First-principles data

* monoclinic Pt3S8V (C2/m): rVV10 average distance from the V site to its 6 nearest neighbors 2.425 Å